compound; symmetry; method; result
BaCeAl2O6; P4/mmm; DFT (r2SCAN); "unit cell volume (Z = 1) 109.8 Å³; volume per atom 10.98 Å³"
CaAs; P-62m; DFT (PBEsol); unit cell volume (Z = 6) 307.9 Å³
TiTaC2; R-3m; DFT (PBEsol); "unit cell volume (hexagonal axes) 125.3 Å³; number of atoms in the cell 12"
HgIn2TeSe3; Cm; AM05; unit cell volume (Z = 2) 431.4 Å³
PtCu3Ga4Al4; P-43m; DFT (r2SCAN); "unit cell volume 192.2 Å³; number of formula units Z 1"
LuPtP; P-6m2; PET-OMAD-S (machine-learned potential); "unit cell volume 53.55 Å³; number of formula units Z 1"
Ba3La2PuTe6; C2/m; r2SCAN+rVV10; "unit cell volume (24 atoms) 899.3 Å³; volume per atom 37.47 Å³"
Sc3Bi2Se; Immm; DFT (r2SCAN); "unit cell volume 298.4 Å³; number of formula units Z 2; volume per atom 24.87 Å³"